Calculations on tetragonal Ga$_6$As$_5$Sb (space group P-4m2, tetragonal) with r²SCAN yield a mass density of 5.338 g/cm3, an average distance from each atom to its closest neighbor of 2.478 angstrom, a cell length a of 4.065 angstrom, a unit-cell edge length c of 17.22 angstrom and a Ga-site bond length averaged over the 4 nearest neighbours of 2.489 angstrom. Calculations on tetragonal Hf$_2$ZnGe$_2$As$_2$ (space group P-4m2, tetragonal) with r²SCAN yield a mass density of 9.12 g/cm3, a cohesive energy of the solid of 4.58 eV per atom and an electronic DOS g(E$_F$) of 0.17 per eV per atom. Calculations on monoclinic ZnMnO$_2$ (zinc manganese oxide) (space group Cm, monoclinic) with r²SCAN+U yield a mass density of 5.04 g/cm3. Calculations on amorphous strontium silicon aluminum oxide (Si/(Sr+Si+Al) = 0.39, Al/(Sr+Si+Al) = 0.16) with a learned potential yield a ρ of 3.492 g/cm3, a number density of 66.407 atoms/nm³ and a mean coordination number (CN) of cations of 5.307. With r²SCAN, we obtain for hexagonal Zr$_4$AlC$_3$ (zirconium aluminum carbide) (space group P6$_3$/mmc, hexagonal) a mass density of 5.81 g/cm3, an energy above the convex hull of competing phases of 16 meV atom⁻¹, a cohesive energy of the solid of 7.04 eV per atom and an electronic DOS g(E$_F$) of 0.18 per eV per atom. With r²SCAN, we obtain for LaPtGe2Sn (space group I4mm) a mass density of 8.959 g/cm3, an average distance from each atom to its closest neighbor of 2.704 angstrom, a cell length a of 4.679 angstrom, a unit-cell edge length c of 10.13 angstrom and a Sn-site bond length averaged over the 5 nearest neighbours of 2.764 angstrom. With r²SCAN, we obtain for tetragonal spinel cobalt manganite a mass density of 5.18 g/cm3, an energy above the convex hull of competing phases of -5 meV atom⁻¹ and a cohesive energy of the solid of 5.07 eV per atom. Calculations on Tl2CdTaS2 (space group R3m) with r²SCAN+rVV10 yield a mass density of 9.16 g/cm3, an energy above the convex hull of competing phases of 52 meV atom⁻¹, a cohesive energy of the solid of 4.05 eV per atom and an electronic DOS g(E$_F$) of 0.30 per eV per atom.